Calculated properties

Task: estimate the r2SCAN+rVV10 result for TcIn (space group P4/nmm).
Answer: unit cell volume 73.44 Å³, number of formula units Z 2 and volume per atom 18.36 Å³

Task: estimate the LDA result for β-cadmium diphosphide (space group P4$_3$2$_1$2).
Answer: unit cell volume 535.1 Å³ and number of atoms in the cell 24

Q: What does PBEsol give for tetragonal barium titanate?
A: The unit cell volume (5 atoms) is 63.49 Å³.

Q: What does PBE give for CuAu-ordered Ga$_2$SbAs (space group P$\bar{4}$m2)?
A: The unit cell volume is 108.0 Å³ and the number of formula units Z is 1.

Task: estimate the r2SCAN result for RuGe (space group Pm-3m).
Answer: unit cell volume (Z = 1) 27.26 Å³ and volume per atom 13.63 Å³

Q: What does r2SCAN+rVV10 give for TlGaCl4 (space group Pnma)?
A: The unit cell volume is 681.8 Å³ and the number of formula units Z is 4.

Q: What does LDA give for Cu1 Li1 S2 (space group Pnnm)?
A: The unit cell volume (Z = 2) is 120.2 Å³ and the volume per atom is 15.02 Å³.

Task: estimate the r2SCAN result for C4 Sc1 Zr3 (space group I4/mmm).
Answer: unit cell volume 207.7 Å³ and number of formula units Z 2